Computed values

* CdGa2SiAs4 in I-42m: PBEsol unit-cell volume 372.0 Å³, number of formula units Z 2, volume per atom 23.25 Å³
* Ba2CoGa in R3m, no. 160: MS-B86bl conventional cell volume (hexagonal axes, 12 atoms) 433.5 Å³